Formula & Symmetry & Method & Result \\
\hline
intermetallic FeCoNi$_4$ & C2/m, No. 12 & GGA-PBEsol & cell volume V (12 atoms) 125.8 Å³ \\
Ag2HfTeO6 & R3 & r²SCAN & volume of the unit cell (hexagonal axes, Z = 3) 417.3 Å³ \\